Simulation summary

Compound & Space group & Theory & Result \\
\hline
NdNiP & P6$_3$/mmc, No. 194 & r2SCAN meta-GGA & ΔE$_{hull}$ 10 meV per atom; Fermi-level density of states 0.61 per eV per atom; bare Sommerfeld coefficient 4.35 mJ/(mol K²); density 7.09 g cm⁻³ \\
Hf$_4$Rh$_5$Ir & C2/m, No. 12 & r2SCAN meta-GGA & ΔE$_{hull}$ 12 meV per atom; cohesive energy per atom 6.93 eV per atom; Fermi-level density of states 0.36 per eV per atom; bare Sommerfeld coefficient 8.4 mJ/(mol K²); density 14.4 g cm⁻³; energy of formation including the spin-orbit interaction -0.958 eV per atom \\